Simulation summary

Within r²SCAN, LaMo2Si2N [I4/mmm] is found to have a calculated density of 6.549 g/cm^3, an average nearest-neighbor distance ⟨dNN⟩ of 2.166 Å, a cell parameter a of 3.931 Å, a c of 13.16 Å and an average distance from the Mo site to its 4 nearest neighbors of 2.506 Å.
orthorhombic Cu2ZnO4 [#57] was studied in r2SCAN shifted to the HSE06 gap, where its refractive index at 589 nm for light polarized along a equals 3.19, its index of refraction along b at a wavelength of 589 nm equals 4.05 and its refractive index at 589 nm for light polarized along c equals 3.99.